Simulation summary

formula & space group & theory & result \\
\hline
In2GeI4 & C2/m & MACE-MPA-0 (machine-learned potential) & cell volume 571.4 Å³; number of formula units Z 2 \\
Na$_{4}$MgNp$_{3}$N$_{8}$ & #166 & DFT (r2SCAN) & cell volume (hexagonal axes, Z = 3) 664.8 Å³; volume per atom 13.85 Å³ \\